Calculated properties

- ScNbNi<sub>2</sub>Sn<sub>2</sub> [R3m], 600 K: r²SCAN median mean free path of heat-carrying phonons 28 nm, median v<sub>g</sub> of heat-carrying phonons 2.9 km/s, median τ<sub>ph</sub> (heat carriers) 8.8 ps
- rhombohedral In<sub>2</sub>O<sub>3</sub>(0001), In termination above 3 O: r²SCAN energy of occupied surface states above the valence band maximum 0.22 eV, mean tensile surface stress (τ<sub>11</sub> + τ<sub>22</sub>)/2 -2.1 N/m
- C15H11AsOS2 [Cc]: r²SCAN+rVV10 electron effective mass at 7° from the c axis 1.4 m₀, electron mass parallel to the b-axis 3.0 m₀, conduction-band effective mass 7° off the bc-plane normal 4.0 m₀
- Cu<sub>8</sub>As<sub>2</sub>P [Immm]: r²SCAN hyperbolic bandwidth 0.00 eV, mean ε2 over 800–2500 nm (interband only, no Drude term) 36
- Mg<sub>2</sub>V<sub>3</sub>O<sub>8</sub> [C2/m]: r²SCAN+U shortest V–O bond length 1.83 Å, shortest Mg–O bond length 2.04 Å
- TiTaPd [P4/nmm]: r²SCAN V/N 16.3 Å³/atom
- TeO<sub>3</sub> [Pnma], valence-band holes: r²SCAN + spin-orbit coupling thermoelectric power at 600 K and a carrier density of 1e+18 cm⁻³ 810 μV K⁻¹, thermoelectric power at 600 K and a carrier density of 1e+19 cm⁻³ 611 μV K⁻¹, thermoelectric power at 600 K and a carrier density of 1e+20 cm⁻³ 414 μV K⁻¹, thermoelectric power at 600 K and a carrier density of 1e+21 cm⁻³ 222 μV K⁻¹
- Rb2Ni3NpS6 [Fmmm]: r²SCAN size of the spin moment per neptunium atom with spin-orbit interaction included 2.76 Bohr magnetons, spin contribution to the total magnetic moment with SOC 2.87 μB per formula unit